DFT results

At the PBE+D3(BJ) level, Ga2AlP3 (No. 119) (on the lattice of In2AlP3) shows an electron band mass of 0.07 m_0.
According to PET-OMat-S+D3(BJ) (machine-learned potential), GaAl2P2As (No. 119) has a lowest ω_opt(Γ) (< 0 if imaginary) of 90.65 1/cm, an average κL at 300 K of 41.87 W/m·K, a κ_lat ⊥ c at 300 K of 46.73 W/m·K and an isotopically pure lattice thermal conductivity κ_pure at 300 K, averaged over x, y and z of 42.74 W/m·K.